Simulation summary

DFT (r2SCAN) predicts that pyrochlore erbium ruthenate has a paramagnetic Curie temperature θ_p with 4f moments omitted of -425 K.